{"compound": "S2 Sc2 Te1", "space_group": "Immm", "system": "Mn interstitial (Mn_i)", "method": "the study of a defect (r²SCAN+rVV10, against HSE06's band edges)", "formation energy of the defect with the Fermi level at mid-gap, under growth conditions that favour it [eV]": -0.17, "interstitial formation energy at mid-gap (elemental reference) [eV]": -0.81}
{"compound": "alpha-beryllium bromide", "system": "Li atom occupying a Be lattice site (Li_Be)", "method": "the study of a defect (r²SCAN+rVV10, against HSE06's band edges, with one trapped carrier's self-interaction removed)", "formation energy of the defect with the Fermi level at mid-gap, under growth conditions that favour it [eV]": 0.29}
{"compound": "Be5Sb2Te4", "space_group": "C2221", "system": "interstitial H", "method": "the study of a defect (r²SCAN+rVV10, against HSE06's band edges)", "formation energy of the defect with the Fermi level at mid-gap, under growth conditions that favour it [eV]": 1.63}
{"compound": "ordered SrTe0.5S0.5", "space_group": "R-3m", "system": "Rb atom occupying a Sr lattice site (Rb_Sr)", "method": "the study of a defect (r²SCAN, against HSE06's band edges, with one trapped carrier's self-interaction removed)", "formation energy of the defect with the Fermi level at mid-gap, under growth conditions that favour it [eV]": 0.31}